DFT results

At the DFT-r2SCAN level, La3Mg2Zn in Cmmm shows a magnetic moment of 0.00 μB per atom. According to r2SCAN+U, F6RhTi in P-1 has a magnetic moment of 0.00 μB per atom. According to DFT-r2SCAN, VPd6Sb in Fm-3m has a magnetic moment of 0.00 μB per atom. According to DFT-r2SCAN, Ti5TaFe4 in P4/mmm has a magnetic moment of 0.00 μB per atom. At the DFT-r2SCAN level, Fe2TaGa in Fm-3m shows a magnetic moment of 0.00 μB per atom. According to DFT-r2SCAN, AuCaGaO4 in P2_12_12_1 has a magnetic moment of 0.00 μB per atom. According to DFT-HSE06, B4AsP3 in Pmn21 has a magnetic moment of 0.00 μB per atom. At the DFT-r2SCAN level, Zr2(CN2)N2 in P21/c shows a magnetic moment of 0.00 μB per atom. At the DFT (LDA) level, V3Se4Te2 in P3m1 (spins ferromagnetic) shows a magnetic moment of 0.20 μB per atom. At the r2SCAN+U level, Li12Mn2O9 in P1 shows a magnetic moment of 0.35 μB per atom. At the DFT-r2SCAN level, CrS4ScZn in Imma shows a magnetic moment of 0.00 μB per atom. According to DFT-HSE06, Tl2WO6 in P-1 has a magnetic moment of 0.00 μB per atom. At the r2SCAN+U level, AuF6Ni2 in P2_1/c shows a magnetic moment of 0.00 μB per atom. At the DFT-r2SCAN level, Cu2F9Rb3Zn in P-3m1 shows a magnetic moment of 0.13 μB per atom. According to DFT-r2SCAN, C2Ta3 in P6_3/mmc has a magnetic moment of 0.00 μB per atom. According to DFT-r2SCAN, TeY5 in P4/mmm has a magnetic moment of 0.00 μB per atom. At the r2SCAN+U level, F4NiRh in P-1 shows a magnetic moment of 0.00 μB per atom. At the r2SCAN+U level, Ba2EuO6Pu in P2_1/c shows a magnetic moment of 0.00 μB per atom. According to DFT-r2SCAN, CoFe2Ni in P4/mmm has a magnetic moment of 2.11 μB per atom. According to r2SCAN+rVV10, O2RaY2 in I4/mmm has a magnetic moment of 0.00 μB per atom. At the DFT-r2SCAN level, Co2AlB2 in I4/mmm shows a magnetic moment of 0.00 μB per atom. According to DFT-r2SCAN, Co5Pd3 in P4/mmm has a magnetic moment of 1.34 μB per atom. At the DFT-r2SCAN level, CaRe2O8 in P-3 shows a magnetic moment of 0.00 μB per atom. According to r2SCAN+rVV10, Ba6OP3 in Cmc2_1 has a magnetic moment of 0.09 μB per atom. According to r2SCAN+U, CoF4Li2 in Imma (remark: the magnetic order is undecided) has a magnetic moment of 0.00 μB per atom. According to r2SCAN+rVV10, Am2RbS8Sb in Cm has a magnetic moment of 0.83 μB per atom. According to revTPSS, TiCo4Ir in F-43m (remark: doubtful) has a magnetic moment of 1.04 μB per atom. According to DFT-r2SCAN, BaFeLaO6Sb in Cm has a magnetic moment of 0.40 μB per atom. At the DFT-r2SCAN level, K2MnPt9Si5 in C2 shows a magnetic moment of 0.00 μB per atom. At the DFT-r2SCAN level, Ta3CoGa2C in Fd-3m shows a magnetic moment of 0.00 μB per atom. According to r2SCAN+rVV10, ThIr3Si2 in P6/mmm has a magnetic moment of 0.00 μB per atom. At the WC level, Fe3Pd5Pt2 in P4/mmm shows a magnetic moment of 1.10 μB per atom.